Within r2SCAN+rVV10, Ta$_{2}$GaC(0001)/hexagonal MoTe$_{2}$(0001) (remark: this method failed a lab check: work of separation) is found to have a W$_{sep}$ of 1.66 J m⁻².

SbN$_{9}$ (#148) (P = 6 GPa) was studied in PET-OMat-S+D3(BJ) (machine-learned potential), where its wavenumber of the lowest-lying optical phonon at the Brillouin zone centre (negative if imaginary) equals 63.91 cm⁻¹.

ZrRh$_{2}$Pd (#123) was studied in r²SCAN, where its computed bandgap equals 0.00 eV.

Within HSE06+SOC, In$_{0.0625}$Al$_{0.625}$Ga$_{0.3125}$Sb/Al$_{0.375}$Ga$_{0.625}$Sb on a (001) InAs substrate is found to have a conduction-band edge of Al$_{0.375}$Ga$_{0.625}$Sb above that of In$_{0.0625}$Al$_{0.625}$Ga$_{0.3125}$Sb of -0.086 eV, a valence-band edge of In$_{0.0625}$Al$_{0.625}$Ga$_{0.3125}$Sb above that of Al$_{0.375}$Ga$_{0.625}$Sb of -0.088 eV, a computed energy gap of In$_{0.0625}$Al$_{0.625}$Ga$_{0.3125}$Sb of 1.238 eV and a computed energy gap of Al$_{0.375}$Ga$_{0.625}$Sb of 1.064 eV.

Within r²SCAN, the (10$\bar{1}$0) face of LaRhGa (#189) (film thickness 6.1 Å) is found to have an electronic DOS in a window of about ±0.2 eV centered on the Fermi energy of 0.649 states/eV per atom.

Within a dielectric-dependent hybrid+SOC, BaZrO$_{3}$/SrZr$_{0.5}$Ti$_{0.5}$O$_{3}$ on a (001) PbHfO$_{3}$ substrate is found to have a valence-band edge of BaZrO$_{3}$ above that of SrZr$_{0.5}$Ti$_{0.5}$O$_{3}$ of -0.267 eV, a computed energy gap of BaZrO$_{3}$ of 5.282 eV and a computed energy gap of SrZr$_{0.5}$Ti$_{0.5}$O$_{3}$ of 4.385 eV.

Within PBEsol+SOC, NiCuSb2 (P-3m1) is found to have an electron-phonon resistivity at 300 K of 8.8 μΩ cm.

Within HSE06+D3(BJ), C$_{28}$H$_{16}$N$_{2}$ (#15) is found to have a computed bandgap of 2.17 eV.

Within r2SCAN+U, Cs3Cu2HgF9 (C2) is found to have a Cu-site V$_{zz}$ of -21.4 ×10²¹ V/m², a Cu quadrupolar asymmetry parameter η$_{Q}$ of 0.48, a Cu quadrupolar coupling magnitude of 114 MHz and a highest Cu NQR frequency of 59.0 MHz.

Within r2SCAN+rVV10+SOC, ordered Hf$_{0.5}$Ti$_{0.5}$Ta$_{2}$ (#216) is found to have a formation energy from the elements of 0.21 eV/atom.

Within r²SCAN, TmPtP (#187) is found to have an imaginary part of the interband dielectric function at 3 eV of 8.3 and an imaginary part of the interband dielectric function at 5 eV of 9.6.

Within r²SCAN, Li$_{2}$ThGeSe$_{4}$ (#10) is found to have a Li–Se nearest-neighbor distance of 2.82 angstrom, a Ge–Se nearest-neighbor distance of 2.84 angstrom and a Th–Se nearest-neighbor distance of 2.87 angstrom.

Within HSE06, B on Al's site in amorphous HfAl2O5 (mean over sites) (remark: this method failed its lab check; a learned potential made the glass; the carrier often lies away from the defect) is found to have a (+1/0) charge transition level above the VBM of 0.77 eV, a (+1/0) charge transition level below the CBM of 4.96 eV, a (0/−1) charge transition level above the VBM of 5.25 eV and a (0/−1) charge transition level below the CBM of 0.48 eV.

Within PBEsol, KNaLiCu3P2 (R3m) is found to have an elastic stiffness coefficient c$_{13}$ of 26.41 GPa, an elastic stiffness coefficient c$_{33}$ of 40.35 GPa, an elastic stiffness coefficient c$_{44}$ of 31.87 GPa, a polycrystalline Poisson's ratio ν (Hill average) of 0.258, a polycrystalline longitudinal sound velocity of 4.229 km s⁻¹ and a polycrystalline transverse sound velocity of 2.414 km s⁻¹.

Within r2SCAN+rVV10, UBiSb (#129) is found to have a U-projected spin moment magnitude from a calculation with spin-orbit coupling of 2.21 μB.

Within r2SCAN+U, nickel(III) fluoride (#148) is found to have an in-plane (ab) electron effective mass of 4.1 m_e and a m$_{e}$* along c of 2.0 m_e.

Within r2SCAN+D3(BJ)-ATM, Al$_{2}$VO$_{5}$ (#63) is found to have a magnetic moment per atom of 0.12 μ_B/atom.

NiPdTeO$_{6}$ (#102) was studied in r2SCAN+U, where its Ni-site V$_{zz}$ equals -0.83 ×10²¹ V/m², its Ni quadrupolar asymmetry parameter η$_{Q}$ equals 0.38, its Ni quadrupolar coupling magnitude equals 3.27 MHz, its highest Ni NQR frequency equals 1.67 MHz, its Te-site V$_{zz}$ equals -2.51 ×10²¹ V/m² and its Te quadrupolar asymmetry parameter η$_{Q}$ equals 0.68.

GaSb4F13 (I-4) was studied in r²SCAN, where its ⟨V$_{Bader}$⟩(Ga) equals 24.3 Å³, its ⟨V$_{Bader}$⟩(Sb) equals 17.8 Å³ and its ⟨V$_{Bader}$⟩(F) equals 14.8 Å³.

YInSb2S8 (C2/m) was studied in r2SCAN+D3(BJ), where its frequency of the highest optical mode at Γ in the computed cell equals 335.3 cm⁻¹ and its mixing energy relative to InSbS$_{4}$ and YSbS$_{4}$ in the P2/m structure equals 11.56 meV/atom.

Cs2Au2Sn (P42/mmc) was studied in r²SCAN, where its magnetic moment per atom equals 0.00 μ_B/atom.

Within r²SCAN, WRuIr$_{2}$ (#40) is found to have a resistivity–mean free path product along the worst axis of 14.5 ×10⁻¹⁶ Ω m².

Ra$_{3}$Tc$_{2}$O$_{8}$ (#166) was studied in r²SCAN, where its spacing between the uppermost valence band and the next one of like spin equals 0.00 eV.

Within r²SCAN, the (100) surface of Ni7In3 (C2/m) (19.5 Å film) is found to have a surface energy per unit area of 1.49 J m⁻².

Within r²SCAN, La2ZnPtO6 (R-3) is found to have a Pugh's ductility index (B/G) of 2.94, a longitudinal wave speed c$_{L}$ of 5.42 km s⁻¹, a S-wave velocity V$_{S}$ of 2.62 km s⁻¹, a mean sound velocity v$_{m}$ of 2.95 km s⁻¹, a Debye temperature of 378 K and a minimum lattice thermal conductivity of 1.1 W/m·K.

Ca$_{2}$Ag (#189) was studied in r²SCAN, where its resistivity–mean free path product along the worst axis equals 21.1 ×10⁻¹⁶ Ω m².

The (010) face of Bi$_{2}$CuSnS$_{5}$ (#36) (terminated by SnS$_{2}$ over Bi) was studied in r²SCAN, where its surface energy per unit area equals 0.34 J m⁻².

Within r²SCAN, Pd$_{6}$Sn$_{2}$Si (#189) is found to have a formation energy from the elements of -0.62 eV/atom.

Ba$_{2}$GeSe$_{4}$ (#11) was studied in r²SCAN, where its hole Fröhlich mass equals 0.84 m_e and its electron effective mass in the Fröhlich model equals 0.47 m_e.

ZrPtAl (#189) was studied in r²SCAN, where its imaginary part of the interband dielectric function at 0.5 eV equals 60, its imaginary part of the interband dielectric function at 0.75 eV equals 37, its imaginary part of the interband dielectric function at 1 eV equals 27, its imaginary part of the interband dielectric function at 1.25 eV equals 29, its imaginary part of the interband dielectric function at 1.5 eV equals 29 and its imaginary part of the interband dielectric function at 2 eV equals 23.

Ti3NbFe8 (R3m) was studied in r²SCAN, where its spontaneous magnetization equals 1.03 T and its spin polarisation P(E$_{F}$) equals -8 %.

Within HSE06, Ba$_{3}$SeO$_{6}$ (#148) is found to have a computed bandgap of 4.67 eV.